r2SCAN+rVV10 run on Fm-3m Al(100) on P212121 BaGeO3(001) (remark: this method failed a lab check: work of separation) finished: work of separation per unit area = 0.79 J/m^2